Computed values

RhAg₂Zn₅ (space group No. 139) / DFT (r2SCAN) / 11 component of the elastic stiffness tensor in Voigt notation 166 GPa / 12 component of the elastic stiffness tensor in Voigt notation 98.5 GPa / 13 component of the elastic stiffness tensor in Voigt notation 112 GPa / 33 component of the elastic stiffness tensor in Voigt notation 149 GPa / 44 component of the elastic stiffness tensor in Voigt notation 76.1 GPa / 66 component of the elastic stiffness tensor in Voigt notation 55.9 GPa
Y₂IrAgAl₄ (space group No. 38) / DFT (r2SCAN) / 44 component of the elastic stiffness tensor in Voigt notation 49.0 GPa / 55 component of the elastic stiffness tensor in Voigt notation 60.0 GPa / 66 component of the elastic stiffness tensor in Voigt notation 93.9 GPa